* YSc₃Sb₄ [R3̄m]: r2SCAN volume of the unit cell (hexagonal axes) 638.9 Å³, number of atoms in the cell 24